First-principles data

compound  symmetry  method  remark  result
Mn2MoO6  No. 149  r²SCAN+U  -  conventional cell volume 97.83 Å³; number of atoms in the cell 9
Be2FeAlO4  No. 164  r²SCAN+U  -  volume of the conventional unit cell 67.68 Å³; number of formula units Z 1
KBa  No. 221  DFT (PBEsol)  doubtful  unit cell volume (2 atoms) 130.2 Å³
Hf4S5Te3  No. 156  rev-vdW-DF2  -  volume of the unit cell 300.7 Å³; number of formula units Z 1
TlNi2GeO3(AsO4)  No. 148  r²SCAN+U  -  unit cell volume (hexagonal axes, Z = 6) 938.9 Å³
K3NaAg4(NO3)4F4  No. 6  r2SCAN meta-GGA  -  conventional cell volume 407.7 Å³; number of formula units Z 1
Rb3Fe2F7  No. 139  r²SCAN+U  -  unit cell volume 389.3 Å³; number of formula units Z 2; volume per atom 16.22 Å³
Ba24Zr3RuO31S  P4mm  r2SCAN meta-GGA  -  cell volume 1258 Å³; number of formula units Z 1
MnCoFe6Ni16  No. 65  PET-OMat-S (machine-learned potential)  -  unit cell volume 532.3 Å³; number of formula units Z 2
BaIr2Si2  I4/mmm  r2SCAN meta-GGA  -  unit cell volume 205.1 Å³; number of atoms in the cell 10
VMo3N4  No. 187  DFT (PBEsol)  -  cell volume 76.15 Å³; number of formula units Z 1
Ta5NbC3  No. 8  r2SCAN meta-GGA  -  conventional cell volume 249.0 Å³; number of atoms in the cell 18
Ti2Ge  No. 189  r2SCAN meta-GGA  -  cell volume 146.2 Å³; number of atoms in the cell 9
ordered Sn0.5Ge0.5Pb3  No. 111  DFT (PBE)  -  cell volume V 322.7 Å³; number of atoms in the cell 8
Zr2Nb2CO3  No. 65  MACE-MPA-0 (machine-learned potential)  doubtful: it relaxed to a cell whose proportions differ from the given one's by over 8%  volume of the unit cell 192.4 Å³; number of formula units Z 2
PbSnO3  R-3  WC  doubtful: it relaxed to a cell whose proportions differ from the given one's by over 8%  volume of the unit cell (hexagonal axes, Z = 6) 470.5 Å³